Simulation summary

r2SCAN with HSE06 band edges predicts that Ce_Ca in Al1 B1 Ca1 O4 (space group #37) (remark: further charges may be stable) has a transition level above valence band (+2/+1) of 2.04 eV, a transition level below conduction band (+2/+1) of 4.55 eV, a transition level above valence band (+1/0) of 5.91 eV and a transition level below conduction band (+1/0) of 0.67 eV.

r2SCAN with HSE06 band edges predicts that Al_i in Al4 O8 Si1 (space group #12) (remark: further charges may be stable) has a transition level above valence band (+3/+2) of 4.32 eV, a transition level below conduction band (+3/+2) of 2.31 eV, a transition level above valence band (+2/+1) of 4.32 eV, a transition level below conduction band (+2/+1) of 2.31 eV, a transition level above valence band (+1/0) of 6.55 eV and a transition level below conduction band (+1/0) of 0.08 eV.

DD-RSH-CAM predicts that interstitial H in Ba3NF3 (space group P21/m) has a transition level above valence band (+1/-1) of 2.63 eV and a transition level below conduction band (+1/-1) of 0.84 eV.

DD-RSH-CAM gives O vacancy in BiRhO3 (space group Pnma) (site 8d at 0.19 0.54 0.67) a transition level above valence band (0/-1) of 0.74 eV and a transition level below conduction band (0/-1) of 1.15 eV.

HSE06 predicts that Ge_As in As2 Se3 (space group #62) (Wyckoff 4c, x = 0.05, y = 0.25, z = 0.17) (remark: The perfect crystal gains by a distortion that a defect or a carrier set off in another calculation, so it is probably unstable at 0 K, and these numbers are for the undistorted form) has a transition level above valence band (+1/-1) of 0.56 eV and a transition level below conduction band (+1/-1) of 0.72 eV.

r2SCAN with HSE06 band edges gives V_O in Lu2 O5 Zr1 (space group #63) (frac. coords [0, 0.05, 0.62], Wyckoff symbol 8f) a transition level above valence band (+2/+1) of 3.09 eV, a transition level below conduction band (+2/+1) of 2.71 eV, a transition level above valence band (+1/0) of 4.11 eV, a transition level below conduction band (+1/0) of 1.69 eV, a transition level above valence band (0/-1) of 5.23 eV and a transition level below conduction band (0/-1) of 0.57 eV.

HSE06 predicts that F on O's site in Ge3O4 (space group P42/mbc) (site 8g at 0.33 0.83 0.25) has a transition level above valence band (+1/-1) of 2.07 eV and a transition level below conduction band (+1/-1) of 1.11 eV.

HSE06 predicts that Ge_As in As1 I6 Mg1 Rb1 (space group #149) has a transition level above valence band (+1/0) of 0.61 eV, a transition level below conduction band (+1/0) of 2.61 eV, a transition level above valence band (0/-1) of 1.17 eV and a transition level below conduction band (0/-1) of 2.05 eV.

HSE06 gives B on Si's site in pseudocubic Si3P4 (space group P-43m) a transition level above valence band (0/-1) of 0.32 eV and a transition level below conduction band (0/-1) of 0.70 eV.

HSE06 predicts that V_P in ordered In0.875Ga0.125P (space group #216) (atomic position 16e: 0.88, 0.88, 0.88) (remark: further charges may be stable) has a transition level above valence band (+1/-1) of 1.12 eV and a transition level below conduction band (+1/-1) of 0.28 eV.

When ZnO (P63mc) is measured, the defect level above the valence band is 0.85 eV (for Li, acceptor, deep state, EPR) and the defect level above the valence band is 300 meV, or 0.3 eV (for Li, shallow acceptor, approximate). DD-RSH-CAM gives Li on Zn's site in ZnO (space group F-43m) (remark: further charges may be stable) a transition level above valence band (0/-1) of 1.27 eV and a transition level below conduction band (0/-1) of 2.46 eV.

HSE06 predicts that Sb_Ga in ordered GaSb0.5P0.5 (space group #122) has a transition level above valence band (+2/+1) of 0.59 eV, a transition level below conduction band (+2/+1) of 1.01 eV, a transition level above valence band (+1/0) of 0.88 eV and a transition level below conduction band (+1/0) of 0.72 eV.